First-principles data

Compound & Symmetry & Theory & Transverse speed of sound in a polycrystal [km/s] & Elastic Debye temperature [K] \\
\hline
Cd2Hg2SSeTe2 & No. 35 & PET-OMAD-S (machine-learned potential) & 1.353 & 145.6 \\
Al4Ga4SeSTe10 & No. 1 & PET-OMAD-S (machine-learned potential) & 1.886 & 201.3 \\